DFT results

formula & space group & case & method & result \\
\hline
Sc$_{4}$BSe$_{3}$ & R$\bar{3}$m, no. 166 & spin-orbit: if heavy & r2SCAN & r2SCAN logarithmically averaged phonon energy ħω_log, with the spin-orbit coupling correction if any 18.4 meV; λ⟨ω²⟩ (r2SCAN, with any SOC correction) 142 meV² \\
Sc$_{4}$CON$_{2}$ & R$\bar{3}$m, no. 166 & spin-orbit: if heavy & r2SCAN & r2SCAN logarithmically averaged phonon energy ħω_log, with the spin-orbit coupling correction if any 36.6 meV; λ⟨ω²⟩ (r2SCAN, with any SOC correction) 611 meV² \\
In$_{2}$Nb$_{6}$Mg & I4/mmm, no. 139 & spin-orbit: if heavy & r2SCAN & r2SCAN logarithmically averaged phonon energy ħω_log, with the spin-orbit coupling correction if any 11.7 meV; intrinsic London penetration depth from r²SCAN, with any correction for spin-orbit coupling 62 nm; ξ$_{clean}$ (r²SCAN, incl. spin-orbit coupling correction, if any) 60 nm; spread of the SC gap Δ(k) over the FS (r2SCAN, incl. any SOC correction) 36 %; λ⟨ω²⟩ (r2SCAN, with any SOC correction) 211 meV² \\